DFT results

1. O3RhTb in Pnma, orthorhombic: r2SCAN meta-GGA rhodium electric field gradient (Vzz) -3.68 ×10²¹ V/m², quadrupole asymmetry parameter for rhodium 0.77
2. Ge2ScY2 in Immm, orthorhombic: r2SCAN meta-GGA yttrium electric field gradient (Vzz) -2.03 ×10²¹ V/m², quadrupole asymmetry parameter for yttrium 0.80, scandium electric field gradient (Vzz) 3.33 ×10²¹ V/m², quadrupole asymmetry parameter for scandium 0.33, Sc quadrupolar coupling magnitude 17.7 MHz, highest NQR transition frequency for Sc 3.75 MHz